## rhombohedral In3S6Sc (space group R3)
r2SCAN+rVV10 results
formation energy: -1.1 eV/atom

## orthorhombic O4STe (space group Ima2)
r2SCAN+D4 results
formation energy: -1.1 eV/atom

## cubic Ba2HfO6Y (space group Fm-3m)
r2SCAN results
formation energy: -3.3 eV/atom

## tetragonal BaC2Nb4Si4Th (space group P4/mmm)
r2SCAN results
formation energy: -0.6 eV/atom

## Mg4In14Sb17 (space group Cm)
r2SCAN+rVV10 results
formation energy: -0.2 eV/atom

## Cu2ZrO3 (space group P21/m)
LDA results
remark: doubtful: it includes the strain energy of another functional's geometry
formation energy: -2.0 eV/atom

## monoclinic CN3Ta2V2 (space group Pm)
LAK results
remark: doubtful: it includes the strain energy of another functional's geometry
formation energy: -1.0 eV/atom

## YReCoSi2 (space group P4/nmm)
r2SCAN results
formation energy: -0.6 eV/atom